DFT-r2SCAN gives SrMgCu10 (space group Pmmm, #47) a formation energy from the elements of -0.03 eV atom⁻¹.

DFT-r2SCAN gives Sn15Os3O14 (space group Cm, #8) a formation energy from the elements of -1.25 eV atom⁻¹.

r2SCAN+rVV10 gives C8H3Cl2FN2 (space group P21/c, #14) a formation energy from the elements of -0.15 eV atom⁻¹.

DFT-r2SCAN predicts that Y2Rh3In (space group P-3m1, #164) has a formation energy from the elements of -0.82 eV atom⁻¹.

DFT-r2SCAN predicts that Sn2GeSiAs4 (space group I-42m, #121) has a formation energy from the elements of 0.16 eV atom⁻¹.

r2SCAN+rVV10 gives HoZrSb (space group I4/mmm, #139) a formation energy from the elements of -0.94 eV atom⁻¹.

r2SCAN+rVV10 gives ordered AuSe0.5S0.5 (space group Cm, #8) a formation energy from the elements of -0.08 eV atom⁻¹.

r2SCAN+U+rVV10 predicts that TlCo2SnCl8 (space group R-3, #148) has a formation energy from the elements of -1.01 eV atom⁻¹.